Computed values

Ba2MnP2O8 [#12], (001) in-plane biaxial strain of -0.8%
functional: DFT-HSE06
total magnetic moment per atom: 0.38 μB/atom

Li6Sr3Nb2O11 [#51]
functional: DFT-r2SCAN
stiffness matrix element C44: 45.8 GPa
stiffness matrix element C55: 60.7 GPa
stiffness matrix element C66: 54.1 GPa